vdW-DF2 gives the Al2CuCo2 (110) surface (I4/mmm) (thickness t = 4.0 Å) a density of states within about 0.2 eV of the Fermi level of 0.711 states/eV per atom, a spin polarisation near the Fermi level of -41.74 % and a largest spin moment on one atom of 1.181 μB.
GGA-PBEsol predicts that BiInCdMg (Pmmm) (-2.4% [001] uniaxial strain) has a lowest optical phonon at the zone centre (negative if imaginary) of 12.40 cm⁻¹.
r²SCAN predicts that InAg2BS4 (I-4) (under biaxial strain of +3% in the (001) plane) has a lowest optical phonon at the zone centre (negative if imaginary) of 26.46 cm⁻¹, a mean electronic relative permittivity of 6.782 and a long-wavelength refractive index (mean over directions) of 2.604.
r²SCAN predicts that Sn3Mg4 (Immm) has a mean Bader charge (Mg) of 1.41 e and a mean Bader charge (Sn) of -1.88 e.
r2SCAN+rVV10 predicts that a P6_3/mmc Os (0001)/P6_3/mmc Ho (0001) junction has a work of separation of 4.33 J/m², a shortest distance across of 2.65 Å and a contact potential of 2.12 eV.
r²SCAN predicts that Pt4Cu3CaO12 (Im-3) has a distance to the next valence band of its spin of 0.00 eV.
r²SCAN predicts that Rh3Ca3Ge8 (C2/m) has an absorption of a small sphere in water (400 to 700 nm) of 15 μm²/μm³ and an absorption of a small sphere in water (700 to 1350 nm) of 4.6 μm²/μm³.
r2SCAN+rVV10 gives RhSr4Br3 (P2/c) a mean Bader charge (Sr) of 1.34 e, a mean Bader charge (Rh) of -2.55 e and a mean Bader charge (Br) of -0.93 e.